Formula	Space group	Theory	Remark	Result
SrNi₂P₂	No. 139	PBEsol	-	conventional cell volume (10 atoms) 150.0 Å³; volume per atom 15.00 Å³
Zr₃CuO	No. 63	r2SCAN	-	conventional cell volume 328.6 Å³; number of formula units Z 4
Hf₂ZrNi₂Pd₂As₄	No. 42	r2SCAN	-	conventional cell volume 821.8 Å³; number of atoms in the cell 44
CaPtGaAl₂	No. 107	PET-OMat-S (machine-learned potential)	-	conventional cell volume (Z = 2) 195.7 Å³
W₂Nb₂SSe₇	No. 156	rVV10	-	conventional cell volume 261.5 Å³; number of atoms in the cell 12
InGaS₂	No. 160	r2SCAN+rVV10	-	conventional cell volume (hexagonal axes) 287.0 Å³; number of atoms in the cell 12
B2 ZrNi	-	PBEsol	-	conventional cell volume (Z = 1) 31.75 Å³
Sn₂Ge₃Si₃	No. 156	MACE-MPA-0 (machine-learned potential)	-	conventional cell volume (8 atoms) 199.9 Å³
YCuSe2	P3m1	r2SCAN	-	conventional cell volume 92.24 Å³; number of atoms in the cell 4
MgCd4S5	I-4	PBEsol	-	conventional cell volume 484.7 Å³; number of atoms in the cell 20
SrPt₅Ge₃	No. 63	r2SCAN	-	conventional cell volume 665.3 Å³; number of atoms in the cell 36
wolframite InNbO₄	-	PBE	-	conventional cell volume (12 atoms) 149.5 Å³; volume per atom 12.46 Å³
KHI2	I4/mcm	PET-OMat-S (machine-learned potential)	-	conventional cell volume (Z = 4) 592.9 Å³
WRu₃Si₄	No. 146	PBEsol	-	conventional cell volume (hexagonal axes) 317.1 Å³; number of atoms in the cell 24
wurtz-kesterite Cu₂ZnSiS₄	-	r2SCAN	-	conventional cell volume 287.0 Å³; number of atoms in the cell 16; volume per atom 17.94 Å³
MgHfZn	P4/nmm	MACE-MPA-0 (machine-learned potential)	doubtful: it relaxed to a cell whose proportions differ from the given one's by over 8%	conventional cell volume (6 atoms) 116.8 Å³
IrCuAl₂	No. 67	HSE12s+SOC	-	conventional cell volume 212.0 Å³; number of atoms in the cell 16
Mg₂CdZnO₄	No. 121	r2SCAN	-	conventional cell volume (16 atoms) 204.8 Å³
TaNiB₃	No. 63	r2SCAN	-	conventional cell volume (20 atoms) 175.2 Å³; volume per atom 8.760 Å³
Ba₃Al₄O₉	No. 2	r2SCAN	-	conventional cell volume 508.5 Å³; number of atoms in the cell 32; volume per atom 15.89 Å³
Pt₂TeSe₄	No. 2	r2SCAN+rVV10	-	conventional cell volume 1520 Å³; number of atoms in the cell 63; volume per atom 24.13 Å³
Ba₂VS₄	No. 11	PET-OMat-S (machine-learned potential)	-	conventional cell volume 398.6 Å³; number of formula units Z 2
hcp Ni	P63/mmc	revPBE	-	conventional cell volume (2 atoms) 22.27 Å³
Ga₃AsBi₂	No. 36	PBEsol	-	conventional cell volume (Z = 4) 680.9 Å³
CsClF₂	No. 194	HSE06	-	conventional cell volume 248.2 Å³; number of formula units Z 2
B11 TiAu	P4/nmm	vdW-DF2	-	conventional cell volume (Z = 2) 74.56 Å³
PdCrW2O8	Cmmm	r2SCAN	-	conventional cell volume 266.9 Å³; number of atoms in the cell 24; volume per atom 11.12 Å³
ilmenite TiFeO₃	-	MACE-MPA-0 (machine-learned potential)	-	conventional cell volume (hexagonal axes, 30 atoms) 331.7 Å³
melilite-type Sr₂CoGe₂O₇	-	r2SCAN	-	conventional cell volume (Z = 2) 355.4 Å³; volume per atom 14.81 Å³
A15 V₃Si	No. 223	HSEsol	-	conventional cell volume (Z = 2) 98.64 Å³
Cd₃Zn₂S₂Te₃	No. 160	r2SCAN	-	conventional cell volume (hexagonal axes) 856.0 Å³; number of formula units Z 3
UFeSi	No. 62	PBE	-	conventional cell volume (12 atoms) 185.4 Å³